First-principles data

r²SCAN predicts that Mg13Ni4Sn [Immm] has a volume of 19.1 Å³/atom.

r²SCAN predicts that W3OsB2 [Fmm2] has a density of 17.64 g/cm³, an energy above competing phases of 64 meV/atom, a cohesive energy of 7.61 eV/atom and a states at Fermi level of 0.62 per eV per atom.